First-principles data

## Zr8Fe3Ni (space group P422)
DFT-LDA results
volume of the conventional unit cell (Z = 1): 210.0 Å³

## ordered Sc$_{0.5}$In$_{0.5}$YN$_2$ (space group No. 12)
optB88-vdW results
unit cell volume (16 atoms): 214.8 Å³

## zincblende GaSb
revPBE results
unit cell volume: 245.8 Å³
number of formula units Z: 4
volume per atom: 30.73 Å³

## palmierite-type Sr$_3$V$_2$O$_8$
r²SCAN+D3(BJ)-ATM results
volume of the unit cell (hexagonal axes): 542.6 Å³
number of atoms in the cell: 39
volume per atom: 13.91 Å³

## Cd$_2$Be$_4$Se$_5$S (space group No. 1)
HSE results
volume of the conventional unit cell: 237.5 Å³
number of formula units Z: 1

## CuNi$_5$Zn$_2$ (space group No. 139)
GGA-PBEsol results
unit cell volume (16 atoms): 176.5 Å³

## In$_2$GaAlAs$_4$ (space group No. 8)
GGA-PBE results
volume of the unit cell: 425.0 Å³
number of formula units Z: 2
volume per atom: 26.56 Å³

## K$_2$PtP$_4$ (space group No. 12)
r²SCAN results
cell volume: 330.4 Å³
number of formula units Z: 2